DFT results

At the HSE06 level, In$_{2}$Y$_{4}$O$_{9}$ (#8) (remark: doubtful: it includes the strain energy of another functional's geometry) shows an alloy formation enthalpy from the C2/m parent compounds Y$_{2}$O$_{3}$ and In$_{2}$O$_{3}$ of 33.73 meV/atom.